Compound, Space group, System, Functional, Density of states within about 0.2 eV of the Fermi level [states/eV per atom]
(110) PtNi₂CuAl₂ surface, No. 99, 8.2 Å film, r2SCAN, 0.507